[DFT-PBEsol] FeCo₃ (space group P4/mmm): conventional cell volume = 86.88 Å³, number of formula units Z = 2
[PET-OMat-S (machine-learned potential)] Au₂SnBi (space group P3m1): unit cell volume = 403.2 Å³, number of atoms in the cell = 16, volume per atom = 25.20 Å³
[DFT-PBEsol] Ti₂Pt₂S₇Se (space group Cm): unit cell volume = 457.7 Å³, number of formula units Z = 2, volume per atom = 19.07 Å³
[Stillinger-Weber (force field)] CdZn₂S₃ (space group Cc): conventional cell volume (24 atoms) = 512.7 Å³, volume per atom = 21.36 Å³
[PET-OMAD-S (machine-learned potential)] TiSi₂O₆ (space group C222): conventional cell volume (Z = 2) = 282.8 Å³
[LAK] lead dihydride (space group P4₁2₁2): unit cell volume = 226.1 Å³, number of formula units Z = 4
[DFT-PBEsol] Ba₃Hf₂TiO₉ (space group P-3m1): volume of the unit cell (Z = 1) = 207.4 Å³
[DFT-PBEsol] Li₄AgInSn₂ (space group R-3m): unit cell volume (hexagonal axes) = 424.2 Å³, number of atoms in the cell = 24
[DFT (r2SCAN)] Hf₂TiGeC₄ (space group P3m1): conventional cell volume (8 atoms) = 114.2 Å³
[PET-OMAD-S (machine-learned potential)] ordered PtSi₀.₇₅Ge₀.₂₅ (space group Pm): unit-cell volume (8 atoms) = 121.5 Å³
[PET-OMat-S (machine-learned potential)] Gd₂Co₂Pb₅Si (space group Amm2): unit cell volume (20 atoms) = 491.4 Å³, volume per atom = 24.57 Å³
[r2SCAN+rVV10] PtSbS (space group P2₁3): unit cell volume = 240.2 Å³, number of formula units Z = 4, volume per atom = 20.02 Å³